Simulation summary

compound; space group; method; real part ε1 of the complex permittivity for 633 nm light; ε″(633 nm)
AgBa2N; Cmcm, #63; r²SCAN+rVV10; 6.4; 16